Simulation summary

crystal & symmetry & system & theory & result \\
\hline
CrSr3N4 & Pmn21 & - & DFT-r2SCAN & electron effective mass along c 1.3 mₑ; effective electron mass in the b direction 1.6 mₑ; m_e*[100] 3.7 mₑ \\
Al8C2S7O & Cm & - & evGW0@r²SCAN & theoretical energy band gap 3.65 eV \\
ordered YSb0.2As0.8 & Immm & lattice parameters set to Sc5SbAs4 values & SevenNet-0 (machine-learned potential) & minimum optical phonon frequency ω_min at the Γ point (imaginary modes negative) 51.40 cm^-1 \\
CuBaSi2O6 & I4/mmm & - & DFT-HSE06 & size of the largest magnetic moment inside any copper atomic sphere 0.74 Bohr magnetons \\
LiSn4Se8 & C2/m & (11-2) surface & DFT-r2SCAN & surface formation energy 0.20 J/m2 \\
PdBa3As4 & Immm & - & r²SCAN+rVV10 & absorption cross section per unit volume of a small sphere in water from 400 to 700 nm 10 μm²/μm³; absorption cross section per unit volume of a small sphere in water from 700 to 1350 nm 3.1 μm²/μm³ \\
SrZnNiP2O8 & P-1 & - & DFT-HSE06 & optical dielectric constant 2.91; refractive index 1.71; n_max − n_min 0.049; sub-bandgap reflectance 0.068; α_e 14.2 Å³ per formula unit \\
Mn3OF8 & Cc & - & r²SCAN+U & avg. Bader vol. (Mn) 7.2 Å³; avg. Bader vol. (O) 14.0 Å³; avg. Bader vol. (F) 13.3 Å³ \\